When Sc2YAlO6 (space group P-6m2) is calculated with r²SCAN, the conventional cell volume is 122.8 Å³ and the number of atoms in the cell is 10.

We ran PET-OMat-S (machine-learned potential) on CsRbTl$_2$Cl$_6$ (space group #216) and found that its unit cell volume is 1440 Å³ and its number of formula units Z is 4.

We ran r²SCAN on Zr$_3$TiO$_8$ (space group #215) and found that its conventional cell volume is 131.1 Å³, its number of formula units Z is 1 and its volume per atom is 10.93 Å³.

We ran r²SCAN+rVV10 on Ag$_2$PbMgSe$_4$ (space group #82) and found that its unit cell volume is 443.5 Å³ and its number of atoms in the cell is 16.

When CaCdO$_2$ (space group #166) is calculated with HSE, the volume of the unit cell (hexagonal axes) is 160.0 Å³ and the number of atoms in the cell is 12.

When AlBO$_3$ (aluminum orthoborate) (space group #14) is calculated with r²SCAN, the cell volume is 308.8 Å³ and the number of formula units Z is 8.

When TiNiAl$_2$ (space group #26) is calculated with GGA-PBEsol, the unit-cell volume is 112.5 Å³ and the number of atoms in the cell is 8.

When RbCdInBr6 (space group P312) is calculated with r²SCAN, the volume of the conventional unit cell (Z = 1) is 331.9 Å³.

We ran r²SCAN-L on ordered HfZrMo₀.₅W₀.₅Ir (space group #115) and found that its conventional cell volume is 143.1 Å³ and its number of atoms in the cell is 8.

We ran GGA-PBEsol on ScTi$_3$Co$_8$ (space group #160) and found that its volume of the unit cell (hexagonal axes, 36 atoms) is 431.3 Å³.

We ran GGA-PBEsol on TaSiC$_2$ (space group #1) and found that its cell volume is 92.92 Å³ and its number of formula units Z is 2.

We ran r²SCAN on Pr2IrAg (space group P4/mmm) and found that its cell volume (Z = 1) is 98.64 Å³.

We ran r²SCAN on La$_2$Hg$_3$ (space group #63) and found that its unit cell volume is 563.4 Å³ and its number of formula units Z is 4.

We ran r²SCAN+U on Ac2FeAlO6 (space group R32) and found that its cell volume (hexagonal axes, 60 atoms) is 724.8 Å³.

We ran GGA-PBE on ordered Sn₀.₂₅Ge₀.₇₅Se₀.₂₅S₀.₂₅Te₀.₅ (space group #6) and found that its unit cell volume is 214.1 Å³ and its number of atoms in the cell is 8.

When Zr$_6$AlGaSe$_2$ (space group #38) is calculated with r²SCAN, the unit cell volume is 426.7 Å³ and the number of atoms in the cell is 20.